First-principles data

| compound | symmetry | method | density of states at the Fermi level [per eV per atom] |
|---|---|---|---|
| tetragonal In4Pt3Ba | P4/mmm | r²SCAN | 0.48 |
| Hf6C | P-31m | r²SCAN | 0.53 |
| hexagonal NiYSb | P63/mmc | r²SCAN | 0.42 |
| hexagonal Ir3Ti2Zr3 | P63/mcm | r²SCAN | 0.82 |
| tetragonal V5As4 | I4/m | r²SCAN | 0.49 |
| orthorhombic ScLa3Te4 | Cmmm | r²SCAN+rVV10 | 0.71 |
| tetragonal Ga6YLa | P4/mmm | r²SCAN | 0.49 |
| Sc2Hf4Ga3N3 | C2/c | r²SCAN | 0.25 |
| tetragonal V2ZnTe4 | I41/amd | r²SCAN+rVV10 | 0.16 |
| HfZrPd4In2 | P-6m2 | r²SCAN | 0.58 |
| tetragonal ZnNi4Sr2Ge3 | P-4m2 | r²SCAN | 0.65 |
| monoclinic Pd3CoLa6 | P21/c | r²SCAN | 0.91 |
| cubic NiMg3Ba | Pm-3m | r²SCAN | 0.56 |
| monoclinic MgSc8C4 | C2/m | r²SCAN | 0.58 |
| rhombohedral AuPd2Ba | R-3m | r²SCAN | 0.31 |
| BaCaRh2N2 | P-4m2 | r²SCAN | 0.37 |